{"formula": "Hf4Co3Ni", "sg": "R-3m", "xc": "r2SCAN + SOC", "anisotropy constant K [MJ/m³]": 0.77, "magnetocrystalline anisotropy energy [meV per magnetic atom]": 0.15, "spin-only magnetisation [T]": 0.17}
{"formula": "Co5Ni4", "sg": "I4/mmm", "xc": "r2SCAN + SOC", "anisotropy constant K [MJ/m³]": 0.33, "magnetocrystalline anisotropy energy [meV per magnetic atom]": 0.022, "anisotropy field [T]": 0.58, "magnetic hardness parameter κ": 0.45, "theoretical maximum energy product [kJ/m³]": 395, "spin-only magnetisation [T]": 1.44}